DFT results

r²SCAN run on Y2Ru2Ga [Immm] finished: convex hull distance ΔE_hull = 8 meV/atom, crystal binding energy relative to isolated atoms = 5.23 eV/atom, density of states at the Fermi level = 0.71 per eV per atom, unenhanced Sommerfeld coefficient γ = 8.35 mJ/(mol K²), calculated density = 7.47 g/cc
r²SCAN run on LiRh2Si2 [P4/mbm] finished: convex hull distance ΔE_hull = 2 meV/atom, crystal binding energy relative to isolated atoms = 5.14 eV/atom, density of states at the Fermi level = 0.21 per eV per atom, unenhanced Sommerfeld coefficient γ = 2.45 mJ/(mol K²), calculated density = 6.68 g/cc
r²SCAN+rVV10 run on MgSn3Te4 [P4/mmm] finished: convex hull distance ΔE_hull = 32 meV/atom, crystal binding energy relative to isolated atoms = 3.22 eV/atom, density of states at the Fermi level = 0.008 per eV per atom, unenhanced Sommerfeld coefficient γ = 0.16 mJ/(mol K²), calculated density = 6.06 g/cc, formation energy with SOC = -0.425 eV/atom
r²SCAN run on monoclinic Co2Sb3Te [Pm] finished: convex hull distance ΔE_hull = 18 meV/atom, crystal binding energy relative to isolated atoms = 3.36 eV/atom, density of states at the Fermi level = 0.24 per eV per atom, unenhanced Sommerfeld coefficient γ = 3.36 mJ/(mol K²), calculated density = 8.23 g/cc, formation energy with SOC = -0.131 eV/atom